Calculated properties

[r2SCAN] monoclinic BPd6 (001) surface (No. 5), slab: large: adsorption energy of H by r2SCAN = -0.81 eV, adsorption energy of O by r2SCAN = 0.80 eV, adsorption energy of H less that of O by r2SCAN = -1.61 eV